{"compound": "BaAl2ZrO6", "space_group": "I-42m", "method": "revTPSS", "cell volume [Å³]": 215.5, "number of atoms in the cell": 20}